Ce8TaS17 (C2/m)
functional: r2SCAN
total m_s (with SOC): 2.90 μB per formula unit

Y5Bi (Cmmm)
functional: r2SCAN
total m_s (with SOC): 0.95 μB per formula unit

Sc₅Pd₂Pt (I4/mcm, #140)
functional: r2SCAN
total m_s (with SOC): 0.54 μB per formula unit